crystal  symmetry  theory  result
F₆PdPt  R-3  PET-MAD-S 1.6 (machine-learned potential)  unit cell volume (hexagonal axes, 24 atoms) 326.1 Å³
AtLu₃O₄  P4/mmm  hybrid DFT (HSE06)  volume of the unit cell (Z = 1) 141.5 Å³